Computed values

Q: What does r2SCAN+rVV10 give for a MgO (100)/LaOBr (001) stack?
A: The work of separation is 0.29 J m-2, the shortest interatomic distance across the interface is 3.06 Å and the interfacial dipole is 0.21 eV.

Q: What does r2SCAN+rVV10 give for Fd-3m LaMg2(100) on Pm-3m ScAl3(100)?
A: The work of separation is 2.03 J m-2, the shortest interatomic distance across the interface is 2.83 Å and the CPD is -1.54 eV.